crystal, space group, case, theory, remark, result
tetragonal SrMgSbF, "P4/nmm, no. 129", neodymium substituting for strontium (Nd_Sr), r2SCAN with HSE06 band edges, further charges may be stable; 4f levels left out, transition level above valence band (+1/0) 1.38 eV; transition level below conduction band (+1/0) 0.31 eV
tetragonal LiGeBO4, "I-4, no. 82", silicon substituting for boron (Si_B), DD-RSH-CAM, -, transition level above valence band (+1/-1) 7.09 eV; transition level below conduction band (+1/-1) 2.17 eV
pyrochlore Tm2Ti2O7, -, "nitrogen substituting for oxygen (N_O), 48f lattice site located at 0.42, 0.12, 0.12", r2SCAN with HSE06 band edges, 4f levels left out, transition level above valence band (+3/+2) 1.55 eV; transition level below conduction band (+3/+2) 2.86 eV
SrCuScS3, Cmcm, La on Sr's site, r2SCAN with HSE06 band edges, -, transition level above valence band (+1/0) 1.85 eV; transition level below conduction band (+1/0) 0.03 eV
C6H6NNaO3S, P21/c, "C vacancy, site 4e at 0.42 0.5 0.81", DD-RSH-CAM, -, transition level above valence band (+1/0) 0.78 eV; transition level below conduction band (+1/0) 5.18 eV
MgCd4Se5, I-4, Se on Cd's site, HSE, -, transition level above valence band (-1/-2) 1.86 eV; transition level below conduction band (-1/-2) 0.08 eV
tetragonal Li2CN2, "I4/mmm, no. 139", lithium vacancy defect (Vac_Li), r2SCAN with HSE06 band edges, further charges may be stable, transition level above valence band (0/-1) 1.42 eV; transition level below conduction band (0/-1) 3.47 eV
orthorhombic Ba2InSbSe5, "Cmc2_1, no. 36", tellurium substituting for antimony (Te_Sb), r2SCAN+rVV10 with HSE06 band edges, "further charges may be stable; By its imaginary polar vibration the perfect crystal would distort at 0 K, and these numbers are for the undistorted form", transition level above valence band (+1/-1) 0.87 eV; transition level below conduction band (+1/-1) 0.61 eV